{"formula": "Au1 N1 Sr2", "sg": "#63", "xc": "r²SCAN", "density ρ [g/cm³]": 6.82, "E_compound − E_competing phases [meV/atom]": 0, "cohesive energy (E_coh) [eV/atom]": 3.70, "electronic DOS g(EF) [per eV per atom]": 0.082}